- amorphous ZrO2, Pt on Zr's site: hybrid DFT (HSE06) (remark: this method failed its lab check; a learned potential made the glass) standard deviation over sites of the transition level above valence band (+1/0) 0.22 eV, standard deviation over sites of the transition level above valence band (0/-1) 0.26 eV, standard deviation over sites of the transition level above valence band (-1/-2) 0.53 eV, standard deviation over sites of the transition level above valence band (-2/-3) 0.29 eV, standard deviation over sites of the transition level above valence band (-3/-4) 0.87 eV, standard deviation over sites of the transition level above valence band (0/-2) 0.34 eV
- amorphous Zr2Al2O7, Mn on Zr's site: hybrid DFT (HSE06) (remark: this method failed its lab check; a learned potential made the glass) standard deviation over sites of the transition level above valence band (0/-1) 0.46 eV, standard deviation over sites of the transition level above valence band (-1/-2) 0.25 eV
- amorphous Si2N2O, interstitial O: hybrid DFT (HSE06) (remark: this method failed its lab check in oxides; a learned potential made the glass) standard deviation over sites of the transition level above valence band (0/-1) 0.81 eV, standard deviation over sites of the transition level above valence band (-1/-2) 0.55 eV, standard deviation over sites of the transition level above valence band (0/-2) 0.50 eV
- melt-quenched amorphous Al40O60, carbon on the aluminum site (C_Al): hybrid DFT (HSE06) (remark: this method failed its lab check; a learned potential made the glass) standard deviation over sites of the transition level above valence band (+1/0) 0.50 eV, standard deviation over sites of the transition level above valence band (0/-1) 0.84 eV, standard deviation over sites of the transition level above valence band (+1/-1) 0.62 eV